DFT results

Within DFT-PBEsol, RbWN<sub>2</sub>F (space group No. 123) is found to have a cell volume (5 atoms) of 67.18 Å³.
TiNi<sub>2</sub>Au (space group No. 59) was studied in DFT-r2SCAN, where its cell volume equals 105.7 Å³ and its number of atoms in the cell equals 8.
Within DFT-r2SCAN, Sr<sub>4</sub>CaO<sub>5</sub> (space group No. 87) is found to have a cell volume of 330.1 Å³ and a number of atoms in the cell of 20.
Within optB88-vdW, LuNiC<sub>2</sub> (space group No. 38) is found to have a cell volume of 92.48 Å³, a number of formula units Z of 2 and a volume per atom of 11.56 Å³.
Within DFT-PBEsol, ScAuCd (space group P4/mmm) is found to have a cell volume of 114.2 Å³ and a number of atoms in the cell of 6.
antifluorite Rb2O (space group Fm-3m) was studied in MS2, where its cell volume equals 302.6 Å³ and its number of formula units Z equals 4.
güggenite (MgCu<sub>2</sub>O<sub>3</sub>) was studied in DFT-r2SCAN, where its cell volume equals 119.5 Å³ and its number of atoms in the cell equals 12.
Within r²SCAN+D3(BJ)-ATM, Ca<sub>3</sub>Pt<sub>4</sub>Zn (space group No. 139) is found to have a cell volume of 294.8 Å³ and a number of atoms in the cell of 16.
Heusler Rh<sub>2</sub>CuSn (space group No. 225) was studied in mBEEF, where its cell volume (16 atoms) equals 230.0 Å³.
Within HSEsol, CuScSe<sub>2</sub> (space group No. 156) is found to have a cell volume (4 atoms) of 81.96 Å³.
CaSnO3 (space group R-3) was studied in DFT-r2SCAN, where its cell volume (hexagonal axes) equals 404.1 Å³ and its number of formula units Z equals 6.
BaFeN<sub>2</sub> (space group No. 64) was studied in DFT-r2SCAN, where its cell volume equals 505.6 Å³ and its number of formula units Z equals 8.
Hf<sub>3</sub>CdC (space group No. 221) was studied in DFT-PBE, where its cell volume equals 92.05 Å³, its number of atoms in the cell equals 5 and its volume per atom equals 18.41 Å³.
Ti2RuIrO8 (space group Cmm2) was studied in DFT-PBE, where its cell volume equals 259.1 Å³ and its number of atoms in the cell equals 24.
B2AsP (space group Pmc21) was studied in r²SCAN+rVV10, where its cell volume equals 100.6 Å³, its number of formula units Z equals 2 and its volume per atom equals 12.57 Å³.
Within DFT-PBE, fcc copper is found to have a cell volume of 47.22 Å³ and a number of atoms in the cell of 4.